DFT results

[r2SCAN] scheelite-type silver pertechnetate (I41/a), at a temperature of 300 K: percentage ratio of third-order to harmonic forces under classical thermal sampling = 15, percent 4-phonon contribution to τ⁻¹ of heat-carrying phonons = 23, coherence contribution to lattice thermal conductivity in percent = 31
[r2SCAN] GaAl3O6 (P-1), at 300 K: percentage ratio of third-order to harmonic forces under classical thermal sampling = 12, percent 4-phonon contribution to τ⁻¹ of heat-carrying phonons = 3, coherence contribution to lattice thermal conductivity in percent = 3